First-principles data

crystal & symmetry & functional & m*$_{cond}$ (electrons, HSE06 bands) [mₑ] & hole conductivity effective mass (HSE06 bands) [mₑ] \\
\hline
MgTe & F-43m & a thermal average over PBEsol's bands (fitted to HSE06's, with spin-orbit coupling) & 0.374 & 0.901 \\